Calculations on ZnLaGeH (#156) with r²SCAN+rVV10 yield a volume per atom of 17.3 Å³ per atom.

Calculations on antifluorite potassium telluride (+3% uniaxial strain along [001]) with hybrid DFT (HSE06) yield a calculated band-gap energy of 2.84 eV.

With DFT (r2SCAN), we obtain for the (1 0 0) face of Mo₃FeS₄ (#2) (Fe termination above S, from the bulk band edges) a surface IP of 4.94 eV.

Calculations on half-Heusler BiRhZr with DFT-PBEsol (remark: doubtful) yield a relative permittivity εr (electronic contribution, averaged over directions) of 18.84, a lattice thermal conductivity at 300 K, averaged over x, y and z of 13.32 W/(m·K), an isotopically pure lattice thermal conductivity κ_pure at 300 K, averaged over x, y and z of 13.47 W/(m·K) and a n_avg (long-wavelength limit, mean over directions) of 4.340.

Calculations on AuYSrTe₂Se (#63) with r²SCAN+rVV10 yield a shortest Au–Se bond length of 2.67 Å, a shortest Au–Te bond length of 2.73 Å, a shortest Y–Se bond length of 2.94 Å and a shortest Sr–Se bond length of 3.15 Å.

Calculations on Si on Hf's site next to Si on Hf's site in HfSiO4 (I41/amd) with PBE0 (remark: Si_Hf–Si_Hf(+4) may not be converged; the host may rearrange around Si_Hf(+2)) yield a pairing energy (> 0 is attractive) for Si_Hf²⁺ + Si_Hf²⁺ ⇌ (Si_Hf-Si_Hf)⁴⁺ of 1.31 eV.

Calculations on GdKTe₂ (#166) (+0.8% uniaxial strain along [0001]) with hybrid DFT (HSE06) yield a frequency of the lowest Γ-point optical mode (negative values denote imaginary frequencies) of 82.88 cm-1.

With hybrid DFT (HSE06), we obtain for strontium pyroborate (Sr₂B₂O₅) (#14) an electronic part of the relative permittivity (εel) of 2.65, a RI of 1.63, a birefringence magnitude of 0.091, a R (below Eg) of 0.057 and an electronic part of the polarisability (αel) of 10.4 Å³ per formula unit.